r2SCAN+rVV10 gives monoclinic Ta2 Te6 Zr1 (space group C2/m, #12) a formation energy of -0.59 eV per atom.
PBEsol gives a gallium dopant on a zinc site in tetragonal Ag2 Cl4 Zn1 (space group I-4, #82) (substitution level 1/5) a substitution energy E_sub of 1.41 eV.
r2SCAN gives orthorhombic C1 N2 Yb1 (space group Pnma, #62) a net magnetic moment μ of 0.00 μB/atom.
r2SCAN with spin–orbit coupling gives holes in bismuthinite (Bi2S3) (space group Pnma) (remark: The undoped crystal's own electrons and holes change the coefficient by 10 μV/K or more up to 10¹⁸ per cm³ at 900 K, and the second set's often at heavier doping and lower temperature too. Those values hang on the gap, and on giving electrons and holes the same relaxation time. r2SCAN usually makes a gap too narrow) a maximum power factor per unit relaxation time (PF/τ) at 300 K of 8.1 ×10¹⁰ W/(m K² s), a maximum power factor per unit relaxation time (PF/τ) at 600 K of 20 ×10¹⁰ W/(m K² s) and a maximum power factor per unit relaxation time (PF/τ) at 900 K of 31 ×10¹⁰ W/(m K² s).
r2SCAN predicts that NdGa2Al2 (space group I4/mmm) has a Nd 5d contribution to N(E_F) in states per eV per Nd atom of 0.69, a Ga 4s contribution to N(E_F) in states per eV per Ga atom of 0.097, a Ga 4p contribution to N(E_F) in states per eV per Ga atom of 0.32 and an Al 3p contribution to N(E_F) in states per eV per Al atom of 0.14.
r2SCAN gives V3Mn4Al (space group Im-3m) a net magnetic moment μ of 0.50 μB/atom.
r2SCAN+rVV10 predicts that monoclinic I4 Li1 Pt1 (space group P21/c, #14) has a number of electrons in occupied 5d states per Pt atom of 8.7, a band center ε_5d − E_VBM of occupied Pt states of -3.38 eV, a number of electrons in occupied 5p states per I atom of 5.2 and a band center ε_5p − E_VBM of occupied I states of -2.56 eV.
r2SCAN+rVV10 gives tetragonal Ga1 Ni2 Ti1 (space group P4/mmm, #123) an electronic density of states near the Fermi level (within about 0.2 eV) of 0.740 states/eV per atom and an average electron speed at the Fermi level of 2.942 10⁵ m/s.
r2SCAN predicts that tetragonal Au2 Sc1 Zn1 (space group P4/mmm, #123) has a Sc 3d contribution to N(E_F) in states per eV per Sc atom of 0.72, an Au 5d contribution to N(E_F) in states per eV per Au atom of 0.063 and a Zn 3d contribution to N(E_F) in states per eV per Zn atom of 0.005.
r2SCAN predicts that Mg on In's site next to Sn on In's site in zinc-blende InP (space group F-43m) has an E_b (positive = bound) for (Mg_In–Sn_In) (q = 0) formed from Mg_In (q = -1) + Sn_In (q = +1) of 0.29 eV.
r2SCAN+rVV10 predicts that trigonal B2 Hf1 Li2 O6 (space group P-3, #147) has a m_e* of 1.80 m0.
r2SCAN-L predicts that rhombohedral Ga4 N2 P1 Sb1 (space group R3m, #160) (remark: doubtful: it includes the strain energy of another functional's geometry) has a formation energy of -0.15 eV per atom.
r2SCAN predicts that tetragonal Al1 Ba2 In3 Zn4 (space group P-4m2, #115) has an imaginary dielectric function ε_2 (interband only) at 0.5 eV of 31, an imaginary dielectric function ε_2 (interband only) at 0.75 eV of 22, an imaginary dielectric function ε_2 (interband only) at 1 eV of 22, an imaginary dielectric function ε_2 (interband only) at 1.25 eV of 19, an imaginary dielectric function ε_2 (interband only) at 1.5 eV of 20 and an imaginary dielectric function ε_2 (interband only) at 2 eV of 19.
r2SCAN predicts that ScFeCoP2 (space group I-4m2) has a real dielectric function ε_1(633 nm) of 3.8 and an imaginary permittivity ε″ at 633 nm of 17.
r2SCAN+rVV10 with HSE06 band edges gives I-4 Cu2ZnSnSe4(001)/R-3m NaTmS2(10-14) (remark: 4f levels left out) a valence band discontinuity ΔE_v (positive if higher in Cu2ZnSnSe4) of 1.60 eV and a conduction band discontinuity ΔE_c (positive if higher in Cu2ZnSnSe4) of -0.80 eV.
r2SCAN predicts that MnAu6In2 (space group P42/mnm) has a net magnetic moment μ of 0.00 μB/atom.
PBEsol predicts that rhombohedral Ba2 Bi1 Nb1 O6 (space group R-3, #148) ((0001) plane strained biaxially by +1%) has a lowest zone-center optical phonon frequency (negative if imaginary) of 47.13 cm-1, an average ε_∞ of 6.081, a directionally averaged long-wavelength refractive index of 2.466 and a birefringence n_∥ − n_⊥ relative to the optic axis of -0.032.
r2SCAN+D3(BJ) gives triclinic Ge1 I4 Si3 Te4 (space group P1, #1) ((010) plane strained biaxially by -2.25%, remaining dimensions unchanged) a mean nearest-neighbor separation of 2.443 Å, a shortest bond length from I to its first coordination sphere of 2.429 Å and a maximum first-shell I–neighbour separation r_max of 2.522 Å.
r2SCAN gives Sn substituting for Al (site 2 of 5) in RuPt2Ni2Al5 (space group P4mm) (20% Sn) a unit cell dimension a of 3.044 Å, a lattice parameter c of 15.06 Å, a mean dopant–neighbour distance over the 14 closest atoms of 2.990 Å and a relative change in volume per atom of 6.343 %.
PBEsol predicts that tetragonal Ca4 Pd1 Zn1 (space group P4/mmm, #123) has a lowest zone-center optical phonon frequency (negative if imaginary) of 45.21 cm-1, an e-ph resistivity at 300 K (I ∥ ab) of 20.34 micro-ohm cm, a 300 K lattice-scattering resistivity along c of 12.39 micro-ohm cm, an electron-phonon coupling strength λ of 0.184 and an electron mean free path (EMFP) at 300 K of 13.72 nm.
HSE06 predicts that an oxygen–boron defect pair (O_As–B_Ga) in ZB GaAs (remark: B_Ga–O_As(-3) has rearranged away from the named sites) has a metastable (-2/-3) defect level above the top of the valence band of 1.04 eV and a metastable (-2/-3) defect level below the bottom of the conduction band of 0.31 eV.
r2SCAN+rVV10 predicts that C22H30FeO4 (space group P-1) has a modulus of rigidity (G) of 6.4 GPa, an E-modulus of 16.2 GPa, a lateral contraction ratio ν of 0.26, a ρ of 1.43 g/cm^3, a bulk modulus of 11.1 GPa and an elastic anisotropy index Aᵁ of 1.3.
r2SCAN gives trigonal Ge3 Se1 Te2 (space group P3m1, #156) ((0001) plane strained biaxially by +2.4%) a lowest zone-center optical phonon frequency (negative if imaginary) of 45.88 cm-1.
PET-OMat-S (machine-learned potential) predicts that rhombohedral Cd1 Hg3 S5 Zn1 (space group R3m, #160) (under an applied pressure of 2 GPa) (remark: without LO-TO splitting) has a highest-frequency Γ mode without LO–TO splitting of 315 cm-1.